Computed values

compound, space group, functional, states at the Fermi level [per eV per atom]
Ti12Al3Sb, Pmmm, DFT (r2SCAN), 0.95
TiFeRhGe, F-43m, DFT (r2SCAN), 0.30